DFT results

With DFT-LDA, we obtain for CaCuLaPd in #216 a density of states within about 0.2 eV of the Fermi level of 0.638 states/eV per atom, a mean Fermi velocity of 4.962 10⁵ m/s, a shear modulus (Hill average) of 25.60 GPa, a Young's modulus (Hill average) of 68.53 GPa, an elastic constant C11 of 103.0 GPa and an elastic constant C12 of 54.64 GPa.
With r²SCAN, we obtain for FeCoP6 in C2/m a shear modulus of 116 GPa, a Young's modulus of 274 GPa, a Poisson ratio of 0.19, a density of 4.32 g/cm³, a hydrostatic bulk modulus of 146 GPa and a universal anisotropy index of 0.00.
With GGA-PBEsol, we obtain for CoMn in #221 (uniaxial strain ∥ [001]: +1.5%) a density of states within about 0.2 eV of the Fermi level of 0.906 states/eV per atom, a mean Fermi velocity of 3.181 10⁵ m/s, a spin polarisation near the Fermi level of 81.27 %, a largest spin moment on one atom of 2.741 μB, a magnetocrystalline anisotropy (positive for an easy axis) of 0.012 meV/atom and a magnetocrystalline anisotropy per volume (positive for an easy axis) of 0.171 MJ/m³.
Calculations on PdTl6 in #123 with r²SCAN yield a density of 11.32 g/cm³, a mean distance to the nearest neighbour of 3.035 Å and a mean distance from Pd to its 8 nearest neighbours of 2.905 Å.